| formula | symmetry | case | functional | remark | maximum PF/τ at 300 K [×10¹⁰ W/(m K² s)] | maximum PF/τ at 600 K [×10¹⁰ W/(m K² s)] | maximum PF/τ at 900 K [×10¹⁰ W/(m K² s)] |
|---|---|---|---|---|---|---|---|
| GeSe | R-3m | electron carriers | r²SCAN with spin–orbit coupling | The undoped crystal's own electrons and holes change the coefficient by 10 μV/K or more up to 10¹⁹ per cm³ at 300 K, up to 10²⁰ at 600 K and up to 10²⁰ at 900 K, and the second set's often at heavier doping and lower temperature too. Those values hang on the gap, and on giving electrons and holes the same relaxation time. r2SCAN usually makes a gap too narrow. HSE06 gives these bands a gap of 0.23 eV | 15 | 39 | 83 |